Calculated properties

Formula  Symmetry  Theory  Result
Hg2(H4TeO6)(H6TeO6)·2H2O  P-1, No. 2  r2SCAN+rVV10  number of 5p electrons per tellurium atom in filled states 1.3; tellurium 5p band centre (filled states only, valence band top at zero) -6.26 eV; number of 2p electrons per oxygen atom in filled states 5.0; oxygen 2p band centre (filled states only, valence band top at zero) -3.26 eV
La3Zn2Ge4  C2/m, No. 12  r2SCAN  number of 5d electrons per lanthanum atom in filled states 2.2; occupied La 5d band center relative to the Fermi level -2.51 eV; number of 4f electrons per lanthanum atom in filled states 0.2; occupied La 4f band center relative to the Fermi level -1.72 eV; number of 3d electrons per zinc atom in filled states 9.9; occupied Zn 3d band center relative to the Fermi level -7.73 eV